Simulation summary

| Crystal | Symmetry | Theory | Result |
|---|---|---|---|
| Li2Co(CO3)2 | P21/c | r2SCAN+U | hole effective mass along [100] 10 mₑ |
| Rb2TiBr4F2 | I4/mmm | r2SCAN+rVV10 | basal-plane hole effective mass 0.79 mₑ; hole mass parallel to the c-axis 21 mₑ |
| CuZrNS | R-3m | r²SCAN | basal-plane hole effective mass 0.93 mₑ; hole mass parallel to the c-axis 3.2 mₑ |
| BaGa2O3S | Imm2 | r²SCAN | hole effective mass along [100] 2.7 mₑ; hole mass parallel to the c-axis 13 mₑ; hole effective mass along b 18 mₑ |
| C12H12BiCl3N2 | P-1 | r2SCAN+rVV10 | hole effective mass at 15° from the b axis 2.7 mₑ; hole mass along an axis tilted 18° from [101] 5.5 mₑ; hole mass along an axis tilted 5° from [10−1] 20 mₑ |
| TlYTe2 | R-3m | r2SCAN+rVV10 | basal-plane hole effective mass 0.27 mₑ; hole mass parallel to the c-axis 0.16 mₑ |
| Cs2SO3 | P-3m1 | r²SCAN | basal-plane hole effective mass 6.7 mₑ; hole mass parallel to the c-axis 1.7 mₑ |
| Li4NiRuO6 | C2 | r2SCAN+U | hole effective mass along b 4.6 mₑ; hole effective mass at 18° from the normal to the bc plane 7.2 mₑ; valence-band hole effective mass at an angle of 18° to c 8.3 mₑ |
| K7NbP4 | Pmn21 | r2SCAN+rVV10 | hole effective mass along [100] 2.8 mₑ; hole effective mass along b 7.0 mₑ; hole mass parallel to the c-axis 16 mₑ |
| BaLaCuTeS2 | Cmcm | r2SCAN+rVV10 | hole effective mass along [100] 0.30 mₑ; hole mass parallel to the c-axis 1.6 mₑ; hole effective mass along b 17 mₑ |
| Ca3Fe2Hf2SiO12 | I41/acd | r2SCAN+U | hole mass parallel to the c-axis 14 mₑ |
| Nd2Mn3Sb4S12 | P-1 | r²SCAN | hole mass along an axis tilted 9° from [1−10] 1.4 mₑ; valence-band hole effective mass at an angle of 3° to c 2.8 mₑ; hole effective mass at 28° from the normal to the bc plane 12 mₑ |
| YInBr4 | C2/m | r2SCAN+rVV10 | valence-band hole effective mass at an angle of 2° to c 0.42 mₑ; hole effective mass along b 2.3 mₑ; hole effective mass at 2° from the normal to the bc plane 26 mₑ |
| Rb3Ca(AsO4)2 | C2/m | r²SCAN | effective hole mass along a direction 2° from the a axis 3.1 mₑ; hole effective mass along b 3.8 mₑ; hole eff. mass (2° from ab-plane normal) 14 mₑ |
| YSc5N6 | C2/m | r²SCAN | effective hole mass along a direction 34° from the a axis 0.43 mₑ; hole eff. mass (34° from ab-plane normal) 0.47 mₑ; hole effective mass along b 0.48 mₑ |
| CsCrP2Se6S | C2 | r2SCAN+rVV10 | effective hole mass m_h parallel to [101] 1.5 mₑ; hole mass along an axis tilted 17° from [10−1] 5.5 mₑ; hole effective mass along b 11 mₑ |